DFT results

At the r2SCAN+rVV10 level, La3Cu3Bi4 (space group I-43d, cubic) (600 K) shows a frequency below which heat is carried (50%) of 42 cm-1 and a frequency below which heat is carried (90%) of 84 cm-1.
According to DFT (r2SCAN), BaHfRuO6 (space group P312, trigonal) has an electrons per atom (filled shells, Ba 5p) of 5.9, a band centre from the valence band top (filled shells, Ba 5p) of -10.91 eV, an electrons per atom (filled shells, Hf 5d) of 1.7, a band centre from the valence band top (filled shells, Hf 5d) of -3.69 eV, an electrons per atom (filled shells, Ru 4d) of 5.4 and a band centre from the valence band top (filled shells, Ru 4d) of -4.93 eV.
According to rev-vdW-DF2, a Re substitutional on vanadium in A15 V3Ge (space group Pm-3n, cubic) (1 out of 24) has a density of states within about 0.4 eV of the Fermi level of 1.198 states/eV per atom.
According to r2SCAN+rVV10, YIF8 (space group P-1, triclinic) has a magnetic moment of 0.00 μB per atom.
According to DFT (r2SCAN), CaLa2Cu2Be4 (space group Cmmm, orthorhombic) has a bulk modulus of 59 GPa.
According to r2SCAN+rVV10, SrH4P2O6 (space group P-1, triclinic) has an electron mass (at 19° from the normal to the ac plane) of 1.7 m_e, an electron mass (along [101]) of 3.0 m_e and an electron mass (at 26° from [10−1]) of 3.6 m_e.
At the DFT (r2SCAN) level, Rh2CoGa (space group P4/mmm) shows a mean Bader basin volume (Rh) of 16.0 Å³, a mean Bader basin volume (Co) of 10.3 Å³ and a mean Bader basin volume (Ga) of 10.8 Å³.
At the DFT (r2SCAN) level, ordered Ta0.5Nb1.5Ru3 (space group P21/m, monoclinic) shows a states at Fermi level with spin-orbit coupling of 0.58 per eV per atom and a cohesive energy with spin-orbit coupling of 6.58 eV/atom.
At the BLYP level, RuP4 (space group C2221, orthorhombic) shows a hole mass (harmonic mean over directions) of 0.437 m_e.
According to DFT (PBEsol), ordered Ga0.6In0.4As0.8Sb0.2 (space group Cm, monoclinic) has a lowest optical phonon at the zone centre (negative if imaginary) of 46.51 cm⁻¹.
According to r2SCAN+rVV10, C14H14N4O3 (space group P-1) has a distance to the next valence band of 0.07 eV.
At the hybrid DFT (HSE06) level, C8H16N2O3 (space group P-1) shows a calculated least direct gap of 6.18 eV and a calculated band gap with spin-orbit coupling of 6.15 eV.